r²SCAN run on CaPdAsO6 (P312) finished: energy of formation = -1.4 eV per atom
r²SCAN run on NiRu2 (C2/c) finished: energy of formation = 0.1 eV per atom
r2SCAN+rVV10 run on Sc2TeSe2 (Immm) finished: energy of formation = -1.8 eV per atom
r²SCAN run on Lu2HfIr3 (P4/mmm) finished: energy of formation = -1.0 eV per atom
r2SCAN+rVV10 run on TlZn8Te6Se3 (P1) finished: energy of formation = -0.5 eV per atom
r2SCAN+rVV10 run on AgZn2AlSe4 (I-4) finished: energy of formation = -0.7 eV per atom
GGA-PBEsol run on Fe3In2B2 (Cmmm) finished: energy of formation = -0.1 eV per atom
r2SCAN+rVV10 run on Ba3SrPtBi2 (Immm) finished: energy of formation = -1.0 eV per atom
GGA-PBEsol run on Ga8As7Sb (I-42m) finished: energy of formation = -0.3 eV per atom
GGA-PBEsol run on zinc-blende InAs finished: energy of formation = -0.2 eV per atom [experimental value: formation enthalpy -57.8 kJ/mol]
r2SCAN+U+rVV10 run on CsTlCoCl6 (C2) finished: energy of formation = -1.3 eV per atom
r²SCAN run on TiMn2Co5 (I4/mmm) finished: energy of formation = -0.2 eV per atom
r²SCAN run on chalcopyrite CuGaS2 (I-42d) finished: energy of formation = -0.7 eV per atom
r2SCAN+D3(BJ) run on Cu2ZrCl6 (R-3) finished: energy of formation = -1.4 eV per atom
r²SCAN run on Li3Pu3TaS8 (R-3m) finished: energy of formation = -1.7 eV per atom
r2SCAN+rVV10 run on CsGe2Cl5 (I4/mcm) finished: energy of formation = -1.3 eV per atom